DFT results

[AM05] SnGeO4 (#113): unit cell volume (12 atoms) = 133.5 Å³
[r2SCAN] Ba5Sr7 (Pmm2): conventional cell volume (Z = 1) = 739.6 Å³